Q: What does r2SCAN+rVV10 give for AlCsH8N4 in P4/n?
A: The 16 component of the elastic stiffness tensor in Voigt notation is 4.3 GPa.

Q: What does r2SCAN meta-GGA give for Mn2AgAu8 in C2/m?
A: The 46 component of the elastic stiffness tensor in Voigt notation is 3.5 GPa.

Task: estimate the r2SCAN and PBEsol+U result for Zn2Fe2OTe3 in P-4m2.
Answer: 11 component of the elastic stiffness tensor in Voigt notation 88.6 GPa, 12 component of the elastic stiffness tensor in Voigt notation 36.1 GPa, 13 component of the elastic stiffness tensor in Voigt notation 50.3 GPa, 33 component of the elastic stiffness tensor in Voigt notation 85.4 GPa, 44 component of the elastic stiffness tensor in Voigt notation 23.3 GPa and 66 component of the elastic stiffness tensor in Voigt notation 15.8 GPa

Q: What does r2SCAN meta-GGA give for AsBe2Ge2P3 in C2?
A: The 46 component of the elastic stiffness tensor in Voigt notation is 0.0 GPa.

Task: estimate the r2SCAN meta-GGA result for CoPPd in P4/nmm.
Answer: 11 component of the elastic stiffness tensor in Voigt notation 281 GPa, 12 component of the elastic stiffness tensor in Voigt notation 145 GPa, 13 component of the elastic stiffness tensor in Voigt notation 140 GPa, 33 component of the elastic stiffness tensor in Voigt notation 382 GPa, 44 component of the elastic stiffness tensor in Voigt notation 54.8 GPa and 66 component of the elastic stiffness tensor in Voigt notation 92.5 GPa

Q: What does r2SCAN+rVV10 give for ordered Cd0.875Zn0.125Te in F-43m?
A: The 11 component of the elastic stiffness tensor in Voigt notation is 55.1 GPa, the 12 component of the elastic stiffness tensor in Voigt notation is 37.8 GPa and the 44 component of the elastic stiffness tensor in Voigt notation is 20.5 GPa.

Task: estimate the r2SCAN meta-GGA result for AsSe2SiY4 in P2/m.
Answer: 44 component of the elastic stiffness tensor in Voigt notation 63.9 GPa, 55 component of the elastic stiffness tensor in Voigt notation 63.1 GPa, 66 component of the elastic stiffness tensor in Voigt notation 52.4 GPa, 15 component of the elastic stiffness tensor in Voigt notation -16.3 GPa, 25 component of the elastic stiffness tensor in Voigt notation 17.0 GPa and 35 component of the elastic stiffness tensor in Voigt notation 0.3 GPa

Q: What does r2SCAN+U give for Mn3Ni3O16Te2 in Cm?
A: The 11 component of the elastic stiffness tensor in Voigt notation is 223 GPa, the 12 component of the elastic stiffness tensor in Voigt notation is 70.1 GPa, the 13 component of the elastic stiffness tensor in Voigt notation is 82.1 GPa, the 22 component of the elastic stiffness tensor in Voigt notation is 249 GPa, the 23 component of the elastic stiffness tensor in Voigt notation is 78.8 GPa and the 33 component of the elastic stiffness tensor in Voigt notation is 230 GPa.

Task: estimate the r2SCAN meta-GGA result for B2PuRu in Pnma.
Answer: 11 component of the elastic stiffness tensor in Voigt notation 312 GPa, 12 component of the elastic stiffness tensor in Voigt notation 91.6 GPa, 13 component of the elastic stiffness tensor in Voigt notation 148 GPa, 22 component of the elastic stiffness tensor in Voigt notation 386 GPa, 23 component of the elastic stiffness tensor in Voigt notation 119 GPa and 33 component of the elastic stiffness tensor in Voigt notation 346 GPa

Task: estimate the r2SCAN+rVV10 result for InSe3 in P1.
Answer: 24 component of the elastic stiffness tensor in Voigt notation -1.5 GPa, 25 component of the elastic stiffness tensor in Voigt notation -0.3 GPa, 26 component of the elastic stiffness tensor in Voigt notation -1.1 GPa, 34 component of the elastic stiffness tensor in Voigt notation -4.5 GPa, 35 component of the elastic stiffness tensor in Voigt notation 2.9 GPa and 36 component of the elastic stiffness tensor in Voigt notation 1.4 GPa

Q: What does r2SCAN meta-GGA give for Ti5MoIr6 in Immm?
A: The 44 component of the elastic stiffness tensor in Voigt notation is 125 GPa, the 55 component of the elastic stiffness tensor in Voigt notation is 161 GPa and the 66 component of the elastic stiffness tensor in Voigt notation is 109 GPa.

Q: What does r2SCAN+rVV10 give for C7H5F2NO in P2_1?
A: The 44 component of the elastic stiffness tensor in Voigt notation is 7.7 GPa, the 55 component of the elastic stiffness tensor in Voigt notation is 6.1 GPa, the 66 component of the elastic stiffness tensor in Voigt notation is 9.0 GPa, the 15 component of the elastic stiffness tensor in Voigt notation is 1.6 GPa, the 25 component of the elastic stiffness tensor in Voigt notation is 1.5 GPa and the 35 component of the elastic stiffness tensor in Voigt notation is 1.9 GPa.

Q: What does r2SCAN meta-GGA give for Nd3Pt4 in R-3?
A: The 15 component of the elastic stiffness tensor in Voigt notation is -4.4 GPa.

Task: estimate the r2SCAN meta-GGA result for Al2IrMn2PtTi2 in P-4m2.
Answer: 11 component of the elastic stiffness tensor in Voigt notation 340 GPa, 12 component of the elastic stiffness tensor in Voigt notation 76.8 GPa, 13 component of the elastic stiffness tensor in Voigt notation 132 GPa, 33 component of the elastic stiffness tensor in Voigt notation 249 GPa, 44 component of the elastic stiffness tensor in Voigt notation 130 GPa and 66 component of the elastic stiffness tensor in Voigt notation 52.7 GPa

Task: estimate the r2SCAN+U result for SrMn6O12 in C2/m.
Answer: 46 component of the elastic stiffness tensor in Voigt notation 9.5 GPa

Task: estimate the r2SCAN+rVV10 result for C11H6O4 in P-1.
Answer: 45 component of the elastic stiffness tensor in Voigt notation 1.7 GPa, 46 component of the elastic stiffness tensor in Voigt notation -1.0 GPa and 56 component of the elastic stiffness tensor in Voigt notation -3.2 GPa

Task: estimate the r2SCAN meta-GGA result for lutetium metaphosphate in Cc.
Answer: 46 component of the elastic stiffness tensor in Voigt notation 8.4 GPa

Task: estimate the r2SCAN+U result for Ba2CoF6 in Cmce.
Answer: 44 component of the elastic stiffness tensor in Voigt notation 30.3 GPa, 55 component of the elastic stiffness tensor in Voigt notation 16.7 GPa and 66 component of the elastic stiffness tensor in Voigt notation 8.9 GPa

Task: estimate the r2SCAN meta-GGA result for Ti5N2 in C2/c.
Answer: 11 component of the elastic stiffness tensor in Voigt notation 331 GPa, 12 component of the elastic stiffness tensor in Voigt notation 113 GPa, 13 component of the elastic stiffness tensor in Voigt notation 94.8 GPa, 22 component of the elastic stiffness tensor in Voigt notation 284 GPa, 23 component of the elastic stiffness tensor in Voigt notation 165 GPa and 33 component of the elastic stiffness tensor in Voigt notation 292 GPa

Task: estimate the r2SCAN meta-GGA result for Au7Ge4La3 in C2/m.
Answer: 44 component of the elastic stiffness tensor in Voigt notation 34.4 GPa, 55 component of the elastic stiffness tensor in Voigt notation 27.4 GPa, 66 component of the elastic stiffness tensor in Voigt notation 27.1 GPa, 15 component of the elastic stiffness tensor in Voigt notation -4.9 GPa, 25 component of the elastic stiffness tensor in Voigt notation -9.4 GPa and 35 component of the elastic stiffness tensor in Voigt notation 8.3 GPa

Task: estimate the r2SCAN meta-GGA result for cesium cadmium phosphate in P2_1.
Answer: 11 component of the elastic stiffness tensor in Voigt notation 29.6 GPa, 12 component of the elastic stiffness tensor in Voigt notation 21.6 GPa, 13 component of the elastic stiffness tensor in Voigt notation 26.5 GPa, 22 component of the elastic stiffness tensor in Voigt notation 69.3 GPa, 23 component of the elastic stiffness tensor in Voigt notation 27.0 GPa and 33 component of the elastic stiffness tensor in Voigt notation 62.7 GPa

Task: estimate the r2SCAN+U result for FeMg2O6Sb in P2_1/m.
Answer: 46 component of the elastic stiffness tensor in Voigt notation -5.4 GPa

Q: What does r2SCAN+U give for Sr2VO(PO4)2 in Cc?
A: The 44 component of the elastic stiffness tensor in Voigt notation is 59.2 GPa, the 55 component of the elastic stiffness tensor in Voigt notation is 76.2 GPa, the 66 component of the elastic stiffness tensor in Voigt notation is 39.3 GPa, the 15 component of the elastic stiffness tensor in Voigt notation is -17.7 GPa, the 25 component of the elastic stiffness tensor in Voigt notation is 5.1 GPa and the 35 component of the elastic stiffness tensor in Voigt notation is 2.7 GPa.

Task: estimate the r2SCAN meta-GGA result for Al9Co3Nd2 in Cmcm.
Answer: 44 component of the elastic stiffness tensor in Voigt notation 83.1 GPa, 55 component of the elastic stiffness tensor in Voigt notation 90.5 GPa and 66 component of the elastic stiffness tensor in Voigt notation 71.7 GPa